First-principles data

crystal	space group	functional	result
Mo5O12	No. 60	r²SCAN+U	volume of the unit cell 1230 Å³; number of atoms in the cell 68
C40 CrSi2	No. 180	PET-OMAD-S (machine-learned potential)	unit cell volume (Z = 3) 104.4 Å³; volume per atom 11.60 Å³
Ag3AsI6	No. 146	r²SCAN+rVV10	unit cell volume (hexagonal axes) 1081 Å³; number of atoms in the cell 30
Dy4PdGa12	No. 229	r2SCAN meta-GGA	cell volume 625.6 Å³; number of atoms in the cell 34